{"compound": "RbScSn2O6", "space_group": "C2/m", "method": "r2SCAN+rVV10", "net magnetic moment [μB per formula unit]": 0.00}
{"compound": "Ti6TlPbN", "space_group": "P3m1", "method": "DFT-LDA", "total moment μ_tot [μB per formula unit]": 0.00}
{"compound": "RuNiAg5Al", "space_group": "Pmm2", "method": "DFT (r2SCAN)", "remark": "another spin order may be lower", "total spin moment [μB/formula unit]": 1.66}
{"compound": "SbSe2", "space_group": "C2/m", "method": "r2SCAN+rVV10", "total spin moment per formula unit [μB]": 0.00}
{"compound": "MnFePtNi5", "space_group": "Immm", "method": "DFT-LDA", "remark": "another spin order may be lower", "magnetic moment [μB/formula unit]": 9.44}
{"compound": "CuAu4Be", "space_group": "P4/mmm", "method": "DFT (r2SCAN)", "net moment m per formula unit [μB]": 0.00}
{"compound": "NaMoCl6", "space_group": "R-3", "method": "PBEsol+SOC", "remark": "another spin order may be lower", "total moment μ_tot [μB per formula unit]": 0.99}
{"compound": "α-MnTe", "space_group": "P63/mmc", "method": "DFT (r2SCAN)", "magnetic moment [μB/formula unit]": 0.00}
{"compound": "BaInTeI", "space_group": "R3m", "method": "r2SCAN+rVV10", "net moment [μB/formula unit]": 0.00}
{"compound": "Li2ScPS", "space_group": "P-3m1", "method": "DFT (r2SCAN)", "total spin moment per formula unit [μB]": 0.00}
{"compound": "alpha-TiPt", "method": "SCAN", "remark": "in its own antiferromagnetic order", "total spin moment [μB per formula unit]": 0.00}
{"compound": "Rb2Cu2Mo3O12", "space_group": "C2/c", "method": "r2SCAN+U", "total spin moment [μB per formula unit]": 0.00}
{"compound": "SrMnSO6", "space_group": "P312", "method": "PBEsol+SOC", "net magnetic moment [μB/formula unit]": 3.00}
{"compound": "Ca2PbO4", "space_group": "Pbam", "method": "DFT (r2SCAN)", "magnetic moment per formula unit [μB]": 0.00}
{"compound": "CaLaFeTiO6", "space_group": "F-43m", "method": "SCAN", "remark": "doubtful: the run may have ended in a false, metastable or unconverged electronic or spin state; another spin order may be lower", "magnetic moment [μB/formula unit]": 2.29}
{"compound": "NbVI6", "space_group": "P-31m", "method": "r2SCAN+D3(BJ)", "remark": "other calculations of this phase find no net moment", "magnetic moment [μB/formula unit]": 2.00}
{"compound": "Cs7LiPt4Br8Cl16", "space_group": "Cm", "method": "HSEsol", "total spin moment [μB per formula unit]": 0.00}
{"compound": "NaBaAl4O6N", "space_group": "P63mc", "method": "DFT (r2SCAN)", "magnetic moment per formula unit [μB]": 0.00}
{"compound": "BaPd3Ga2", "space_group": "P6/mmm", "method": "DFT (r2SCAN)", "magnetic moment [μB per formula unit]": 0.00}
{"compound": "BiFeO3", "space_group": "R3m", "method": "DFT (PBE)", "remark": "other calculations of this phase find no net moment", "magnetic moment [μB per formula unit]": 3.41}
{"compound": "(B3P4H16)(BF4)", "space_group": "P21/m", "method": "r2SCAN+rVV10", "total magnetic moment [μB/formula unit]": 0.00}
{"compound": "Sr3WO6", "space_group": "R-3", "method": "DFT (r2SCAN)", "total magnetic moment [μB/formula unit]": 0.00}
{"compound": "LaY3Rh3PtSbTe3", "space_group": "Amm2", "method": "r2SCAN+rVV10", "net moment per formula unit [μB]": 0.00}
{"compound": "NiPt4", "space_group": "I4/m", "method": "DFT (r2SCAN)", "magnetic moment per formula unit [μB]": 2.49}